| Formula | Space group | System | measured | Theory | Result |
|---|---|---|---|---|---|
| Cs5GaBr6 | C2/m, No. 12 | - | - | r2SCAN+rVV10 | NN Ga–Br separation 3.26 Å; NN Cs–Br separation 3.53 Å |
| PtSSe | I2_12_12_1, No. 24 | - | - | PET-OMAD-S (machine-learned potential) | formation energy per atom 0.1 eV per atom |
| FeCo3Al2 | P4/mmm | (100) surface, ending in half a plane of FeAl2 over 3 Co | - | r2SCAN | workfunction 3.9 eV |
| Hf5In2B8 | P-6m2 | - | - | PBEsol | average volume per atom 12 Å3/atom |
| Sr4As2N | I4/mmm, No. 139 | - | - | r2SCAN + spin-orbit coupling | MCA constant 0.11 MJ/m³; magnetocrystalline anisotropy energy 0.14 meV per magnetic atom |
| Sr2ScAlSe5(100) slab | Cmc2_1, No. 36 | terminated by half a layer of Sr2ScAlSe5, with Sr2ScAlSe5 beneath, from the bulk band edges | - | HSE06 | E_vac − E_CBM 3.0 eV |
| Ag2BiSbSe4 | I-4m2, No. 119 | - | - | r2SCAN | g(E_F) 0.079 per eV per atom |
| C15H19IN2O4S2 | P1, No. 1 | - | - | r2SCAN+rVV10 | energy above the convex hull 216 meV/atom; atomization energy per atom 4.61 eV per atom; density 1.81 g/cm3; heat of formation with spin-orbit effects included -0.225 eV per atom |
| Zr4CN3 | Cmmm, No. 65 | - | - | MS0 | formation energy per atom -1.6 eV per atom |
| CdCl2-type NiCl2 | - | - | Néel temperature = 50 K (hexagonal magnetic-ion lattice), Curie-Weiss temperature = 67 K (Curie-Weiss fit to paramagnetic susceptibility) | r2SCAN+U+rVV10 | Néel point 40 K; T_MF 73 K; asymptotic Curie temperature 64 K; energy span of the magnon dispersion 31 meV; max. magnon speed 1.1 km/s |
| kesterite Cu2ZnGeS4 | I-4 | - | - | r2SCAN | electron polaron coupling constant α 0.209; conduction-band polaron binding energy 8.2 meV; electron polaron mass 0.20 m_0; Fröhlich α (holes) 0.417; hole-polaron binding energy E_b 17 meV; mean LO phonon frequency ω_LO 39 meV |
| Sc2NbRu5Si2 | P4/mbm, No. 127 | - | - | r2SCAN | average partial charge on scandium by Bader partitioning 1.65 e; average partial charge on niobium by Bader partitioning 1.22 e; average partial charge on ruthenium by Bader partitioning -1.16 e; average partial charge on silicon by Bader partitioning 0.65 e |